Computed values

Formula; Symmetry; Theory; Energy of formation [eV per atom]
Ba3Cu9Zn2; Immm; DFT-r2SCAN; -0.04
LiTlPu2S4; Cmcm; DFT-r2SCAN; -1.72